DFT results

We ran r2SCAN on Ag₂Al₅ (R-3m) and found that its conventional cell volume (hexagonal axes) is 342.5 Å³ and its number of formula units Z is 3. When Rb₂KCu₃Sb₂ (R-3m) is calculated with HSE06, the volume of the conventional unit cell (hexagonal axes, Z = 3) is 758.7 Å³ and the volume per atom is 31.61 Å³. When NaMn₂O₄ (R3m) is calculated with PBE, the unit cell volume (hexagonal axes) is 499.8 Å³ and the number of formula units Z is 6. We ran PET-OMat-S (machine-learned potential) on CoNi (P-3m1) and found that its unit cell volume (4 atoms) is 43.12 Å³ and its volume per atom is 10.78 Å³.